Simulation summary

Q: What does r2SCAN+rVV10 give for Fe2P2O7 (space group C2/m)?
A: The unit cell volume is 239.0 Å³ and the number of atoms in the cell is 22.

Q: What does r2SCAN give for Pt₂PdIn (space group I4̄m2)?
A: The unit cell volume (8 atoms) is 129.7 Å³.

Task: estimate the r2SCAN+rVV10 result for YAg3Te3 (space group R-3).
Answer: unit cell volume (hexagonal axes, 42 atoms) 1142 Å³ and volume per atom 27.19 Å³

Task: estimate the PBEsol result for PdMn (space group P4/mmm).
Answer: unit cell volume (Z = 1) 27.89 Å³

Task: estimate the SevenNet-l3i5 (machine-learned potential) result for Fe3Co (space group P4/nmm).
Answer: unit cell volume (Z = 2) 94.11 Å³ and volume per atom 11.76 Å³

Q: What does r2SCAN give for cubic ZrO2 (space group Fm-3m)?
A: The unit cell volume (12 atoms) is 132.0 Å³.

Q: What does GFN1-xTB (tight binding) give for gamma-CuI (space group F-43m)?
A: The unit cell volume is 237.4 Å³ and the number of atoms in the cell is 8.

Task: estimate the r2SCAN result for Cs4BiSb3 (space group P21).
Answer: unit cell volume 787.5 Å³, number of atoms in the cell 16 and volume per atom 49.22 Å³

Q: What does PET-OMAD-S (machine-learned potential) give for InGaAl₆Sb₈ (space group Cm)?
A: The unit cell volume is 948.7 Å³ and the number of formula units Z is 2.

Q: What does PBEsol give for Mn₃Al₅ (space group P4/mmm)?
A: The unit cell volume (8 atoms) is 102.7 Å³.

Q: What does r2SCAN+rVV10 give for C₁₂H₁₂N₂O₃S (space group P1̄)?
A: The unit cell volume is 570.6 Å³ and the number of atoms in the cell is 60.

Q: What does r2SCAN give for HoFeC₂ (space group Amm2)?
A: The unit cell volume is 96.72 Å³ and the number of atoms in the cell is 8.

Q: What does r2SCAN+rVV10 give for Au₃SbSe₄ (space group Pm3̄m)?
A: The unit cell volume is 168.8 Å³ and the number of atoms in the cell is 8.

Q: What does PET-MAD-S 1.6 (machine-learned potential) give for Ga₃NP₂ (space group P6₃mc)?
A: The unit cell volume (12 atoms) is 205.6 Å³ and the volume per atom is 17.13 Å³.

Q: What does PBEsol give for MnIrB2P2 (space group P1)?
A: The unit cell volume is 67.93 Å³ and the number of formula units Z is 1.

Task: estimate the r2SCAN result for Sr2AgZn3Sn4 (space group P-4m2).
Answer: unit cell volume 245.8 Å³ and number of formula units Z 1